Simulation summary

We ran MACE-MPA-0 (machine-learned potential) on Fe4RuV (No. 216) and found that its longitudinal wave velocity of the polycrystalline aggregate is 5.864 km/s, its polycrystalline transverse sound velocity is 3.291 km/s and its elastic-constant Debye temperature T_D is 475.1 K. When HfIr6Mg5 (No. 65) is calculated with r2SCAN, the nearest-neighbour bond length d(Mg–Ir) is 2.67 angstrom and the nearest-neighbour bond length d(Hf–Ir) is 2.71 angstrom. When B4RuSc (No. 55) is calculated with r2SCAN, the ħω_p is 3.03 eV, the rms electron group velocity at E_F is 4.65 ×10⁵ m/s, the ρλ is 26.5 ×10⁻¹⁶ Ω m², the minimum plasma frequency is 2.85 eV, the ω_p,max is 3.17 eV and the resistivity × MFP along the best axis is 24.1 ×10⁻¹⁶ Ω m². When Au4CaGe2 (No. 12) is calculated with r2SCAN, the G is 25.1 GPa, the E-modulus is 68.7 GPa, the lateral contraction ratio ν is 0.37, the density is 11.2 g/cm³, the inverse volume compressibility is 85.0 GPa and the universal elastic anisotropy index is 1.8. We ran r²SCAN+rVV10 on ordered LaTe0.25S0.75 (No. 194) and found that its mean Bader atomic volume of lanthanum is 23.3 Å3, its mean Bader atomic volume of tellurium is 40.6 Å3 and its mean Bader atomic volume of sulfur is 28.2 Å3. We ran r2SCAN on AuMgO6Pt2 (No. 65) and found that its G is 54.4 GPa, its E-modulus is 149 GPa, its lateral contraction ratio ν is 0.37, its density is 10.1 g/cm³, its inverse volume compressibility is 194 GPa and its universal elastic anisotropy index is 2.2. We ran r2SCAN on Bi2O6Sr (No. 162) (under biaxial strain of +4.5% in the (10-10) plane) and found that its strain-induced change in total energy is 23.51 meV atom⁻¹ and its mean in-plane stress (negative in compression) is 5.000 GPa. When ordered Zr2Ga2.5Al0.5 (No. 83) is calculated with r2SCAN, the orbital-resolved DOS at E_F for Zr 4d (eV⁻¹ per Zr atom) is 0.83, the orbital-resolved DOS at E_F for Ga 4s (eV⁻¹ per Ga atom) is 0.032, the orbital-resolved DOS at E_F for Ga 4p (eV⁻¹ per Ga atom) is 0.20 and the orbital-resolved DOS at E_F for Al 3p (eV⁻¹ per Al atom) is 0.21. When ordered Rb0.5Na0.5BaP (No. 115) is calculated with PET-OMat-S (machine-learned potential), the cell volume per atom is 36.6 Å^3/atom. We ran r²SCAN with HSE06 band edges on an O-site vacancy in CoNbO4 (No. 12) (4i site at (0.26, 0, 0.64)) (remark: further charges may be stable) and found that its free-to-bound emission linewidth at 300 K (hole capture in charge state 0) is 0.38 eV. When Pt2Si on InAlAs2(001) is calculated with r2SCAN, the interfacial energy is 0.68 J m⁻². When CuF5Sr (No. 15) is calculated with r²SCAN shifted to the HSE06 gap, the refractive index along the b axis at 589 nm is 1.55, the RI (589 nm, ⊥ bc plane) is 1.61 and the n (E ∥ c, λ = 589 nm) is 1.77. We ran r²SCAN+SOC on n-type conduction in zeta-divanadium pentoxide (No. 12) and found that its Seebeck coefficient at 600 K and a carrier concentration of 1e+18 cm⁻³ is -685 uV/K, its Seebeck coefficient at 600 K and a carrier concentration of 1e+19 cm⁻³ is -487 uV/K, its Seebeck coefficient at 600 K and a carrier concentration of 1e+20 cm⁻³ is -288 uV/K and its Seebeck coefficient at 600 K and a carrier concentration of 1e+21 cm⁻³ is -87 uV/K. When the Ti self-interstitial in Ba2S4Ti (No. 11) is calculated with HSE06, the E(0/+) - E_VBM is 2.78 eV and the E_CBM - E(0/+) is 0.52 eV. When Cu5IrMg6 (No. 65) is calculated with r2SCAN, the density of states at the Fermi level with spin-orbit coupling is 0.35 per eV per atom and the binding energy per atom relative to free atoms (SOC included) is 3.13 eV per atom. When Al12GaY4 (No. 229) is calculated with r2SCAN, the absorptive part of the interband relative permittivity at 3 eV is 15 and the absorptive part of the interband relative permittivity at 5 eV is 6.9. We ran r²SCAN+rVV10 with HSE06 band edges on the cubic BAs(110)/SiO2(001) [I-42d] interface and found that its band offset VBM(BAs) − VBM(SiO2) is 4.52 eV and its band offset CBM(BAs) − CBM(SiO2) is -1.56 eV. When Li4Be3(PO4)3Cl (P-43n) is calculated with r2SCAN (remark: signs depend on the cell's orientation), the ionic contribution to the electro-optic coefficient r41 is -0.01 pm/V. We ran LDA on Ge4PtV2 (No. 166) (in the PtNi2Ge4 lattice) and found that its total magnetic moment per atom is 0.00 μB per atom. We ran r²SCAN+rVV10 shifted to the HSE06 gap on K2ThCl8 (C2/m) and found that its direct optical absorption onset E_onset at 1 μm⁻¹ is 4.54 eV, its computed onset–gap separation (E_onset − E_gap) is 0.12 eV, its direct optical absorption onset E_onset at 10 μm⁻¹ is 4.77 eV, its direct-transition absorption coefficient α(589 nm) is 0.00 per μm and its theoretical maximum power conversion efficiency of a 0.5 μm thick solar cell from direct absorption is 0.0 %. When Gd4Ti3O12 (P-1) is calculated with r2SCAN, the G is 79 GPa and the E-modulus is 208 GPa. When GeInPd6Sr2 (No. 12) is calculated with r2SCAN, the ratio of absorption cross-section to particle volume for a small sphere suspended in water at wavelengths of 400 to 700 nm is 18 μm²/μm³ and the ratio of absorption cross-section to particle volume for a small sphere suspended in water at wavelengths of 700 to 1350 nm is 7.8 μm²/μm³. We ran r2SCAN on LiNb8O10 (I41/amd) and found that its absorptive part of the interband relative permittivity at 3 eV is 12 and its absorptive part of the interband relative permittivity at 5 eV is 8.2. We ran r2SCAN on AgCuLi (No. 156) (in the PdAgCu lattice) and found that its mean nearest-neighbor separation is 2.656 angstrom and its average distance from the Li site to its 12 nearest neighbors is 2.738 angstrom. We ran r2SCAN on Cu2GeInLa (No. 129) and found that its absorptive part of the interband relative permittivity at 0.5 eV is 37, its absorptive part of the interband relative permittivity at 0.75 eV is 33, its absorptive part of the interband relative permittivity at 1 eV is 23, its absorptive part of the interband relative permittivity at 1.25 eV is 16, its absorptive part of the interband relative permittivity at 1.5 eV is 10 and its absorptive part of the interband relative permittivity at 2 eV is 16. When Hf2TaZrS8 (P3m1) is calculated with HSE06, the density of electronic states g(E) within roughly 0.4 eV on either side of the Fermi level is 0.193 states/eV per atom. When Na4BeCl6 (Cc) is calculated with r²SCAN+rVV10, the Cl 3p orbital occupancy per atom is 5.6 and the occupied Cl 3p band centre relative to the VBM is -1.01 eV. When C incorporated on the O sublattice in O2RbY (No. 166) is calculated with HSE06 (remark: further charges may be stable), the E(0/4+) - E_VBM is 2.38 eV, the E_CBM - E(0/4+) is 2.78 eV, the E(−/0) - E_VBM is 3.49 eV, the E_CBM - E(−/0) is 1.67 eV, the E(2−/−) - E_VBM is 4.20 eV and the E_CBM - E(2−/−) is 0.96 eV. When an Al4B32BaGe2TiW29(010) slab (No. 10) is calculated with r2SCAN, the γ_surf is 0.86 J m⁻². When ordered K0.5Na0.5NbO3 (No. 160) is calculated with PBEsol (remark: doubtful: the cell and its end members may not have kept one structure), the alloy formation enthalpy from the R3m parent compounds KNbO3 and NaNbO3 is 2.249 meV atom⁻¹. We ran r²SCAN+rVV10 on CrS4Te (No. 10) and found that its orbital-resolved DOS at E_F for Cr 3d (eV⁻¹ per Cr atom) is 0.097, its orbital-resolved DOS at E_F for Te 5s (eV⁻¹ per Te atom) is 0.046, its orbital-resolved DOS at E_F for Te 5p (eV⁻¹ per Te atom) is 0.006 and its orbital-resolved DOS at E_F for S 3p (eV⁻¹ per S atom) is 0.071. When scheelite-type zirconium orthogermanate is calculated with r2SCAN, the √⟨u²⟩ per Cartesian component for Zr at 0 K is 0.031 angstrom, the √⟨u²⟩ per Cartesian component for Ge at 0 K is 0.033 angstrom and the √⟨u²⟩ per Cartesian component for O at 0 K is 0.052 angstrom.